Computed values

Al3Fe3Si2 (space group P-1) / r2SCAN meta-GGA / volume of the unit cell: 199.7 Å³ / number of formula units Z: 2